Compound, Symmetry, Case, Method, Result
Al4Ga2P3Sb3, "P3m1, No. 156", cell parameters taken from Ga2Al4P3As3, GGA-PBEsol, theoretical band gap 0.00 eV
ordered MnSn0.5Si0.5O3, "P-1, No. 2", -, r2SCAN+U+rVV10, largest atomic moment 4.23 μB; magnetisation 0.00 T; lead of parallel spins over the best other order -21 meV per magnetic atom
yttrium cobalt selenide (Y7Co2Se2), "Imm2, No. 44", -, r²SCAN, mean spins within spheres (Co) 1.34 μB
copper hydroxyfluoride, "P2_1/c, No. 14", -, GW (G0W0 from r2SCAN), quasiparticle weight at valence top 0.69; quasiparticle weight at conduction bottom 0.66